compound  space group  functional  result
alpha-Sr2VO4  I4/mmm  PBEsol+DMFT  electronic heat capacity coefficient γ 34.965 mJ/(mol K²)
La2Pt3AgAl4  P-4m2  r²SCAN  energy above hull 22 meV/atom; cohesive energy 5.22 eV/atom; states at Fermi level 0.68 per eV per atom; unenhanced Sommerfeld coefficient 16.1 mJ/(mol K²); density 9.00 g/cm³; formation energy with spin-orbit coupling -1.005 eV/atom